compound & symmetry & system & theory & N(E) within ~0.4 eV of E$_{F}$ [states/eV per atom] \\
\hline
WGe$_{5}$C$_{6}$ & #21 & with the lattice vectors of WSi$_{5}$C$_{6}$ & r2SCAN meta-GGA & 0.318 \\